Calculated properties

Ba<sub>2</sub>CuUO<sub>6</sub> (barium copper uranium oxide) (I4/mmm, No. 139); r²SCAN+U; conventional cell volume 297.4 Å³; number of atoms in the cell 20
CaCdZn<sub>6</sub>S<sub>8</sub> (calcium cadmium zinc sulfide) (P-42m, No. 111); DFT-PBE; volume of the conventional unit cell (16 atoms) 353.8 Å³